{"compound": "CaNi9Rh3Ge2As5", "space_group": "Pm, monoclinic", "method": "DFT-r2SCAN", "ρ_calc [g/cm³]": 8.22, "energy relative to the most stable decomposition products [meV/atom]": 21, "energy of cohesion [eV atom⁻¹]": 4.56, "density of states at the Fermi level [per eV per atom]": 0.57}
{"compound": "Ti-Ta-Nb compound Ti8TaNb2", "space_group": "C2/m, monoclinic", "method": "DFT-r2SCAN", "ρ_calc [g/cm³]": 6.45}
{"compound": "Sc-Ag-Hg compound Sc2AgHg", "space_group": "Fm-3m, cubic", "method": "DFT-r2SCAN", "ρ_calc [g/cm³]": 8.02, "energy relative to the most stable decomposition products [meV/atom]": 3, "energy of cohesion [eV atom⁻¹]": 3.24, "density of states at the Fermi level [per eV per atom]": 0.72}
{"compound": "Hf2Co3Si4 (hafnium cobalt silicide)", "space_group": "Pbcn, orthorhombic", "method": "DFT-r2SCAN", "ρ_calc [g/cm³]": 9.17}
{"compound": "LiHf5Te10", "space_group": "P-1", "method": "r2SCAN+rVV10", "ρ_calc [g/cm³]": 7.68, "energy relative to the most stable decomposition products [meV/atom]": 0, "energy of cohesion [eV atom⁻¹]": 4.76, "density of states at the Fermi level [per eV per atom]": 0.31}
{"compound": "Sc3C", "space_group": "R-3m", "system": "no spin", "method": "r2SCAN+rVV10", "ρ_calc [g/cm³]": 3.10, "energy of cohesion [eV atom⁻¹]": 5.43, "density of states at the Fermi level [per eV per atom]": 1.348}
{"compound": "CaLa2Ru6P6 (calcium lanthanum ruthenium phosphide)", "space_group": "Immm, orthorhombic", "method": "DFT-r2SCAN", "ρ_calc [g/cm³]": 7.05, "energy relative to the most stable decomposition products [meV/atom]": 2, "energy of cohesion [eV atom⁻¹]": 5.65, "density of states at the Fermi level [per eV per atom]": 0.42}
{"compound": "Sr2HgSbO6", "space_group": "Fm-3m, cubic", "method": "DFT-r2SCAN", "ρ_calc [g/cm³]": 6.97, "energy of cohesion [eV atom⁻¹]": 4.19, "density of states at the Fermi level [per eV per atom]": 0.22}
{"compound": "AgHgCdInS4", "space_group": "I-4", "method": "r2SCAN+rVV10", "ρ_calc [g/cm³]": 5.56, "energy relative to the most stable decomposition products [meV/atom]": 18, "energy of cohesion [eV atom⁻¹]": 3.05}
{"compound": "amorphous Ge33In11Te56", "method": "r2SCAN+rVV10", "remark": "a learned potential made the glass", "volumetric mass density [g/cm³]": 5.605, "modulus of elasticity [GPa]": 28.653, "mean coordination number ⟨r⟩": 3.035, "average bond distance [Å]": 2.764, "formation energy per atom (E_form) [eV atom⁻¹]": -0.042}
{"compound": "Al2Te2Se", "space_group": "Imm2, orthorhombic", "method": "r2SCAN+rVV10", "ρ_calc [g/cm³]": 4.32, "energy relative to the most stable decomposition products [meV/atom]": 23, "energy of cohesion [eV atom⁻¹]": 3.70}
{"compound": "K3LiGe2Si2", "space_group": "Pnma, orthorhombic", "method": "DFT-r2SCAN", "ρ_calc [g/cm³]": 2.35, "energy relative to the most stable decomposition products [meV/atom]": 10, "energy of cohesion [eV atom⁻¹]": 2.90}